Computed values

Si3 Ti3 V2 in P6₃/mcm, #193; r²SCAN; bulk modulus 161 GPa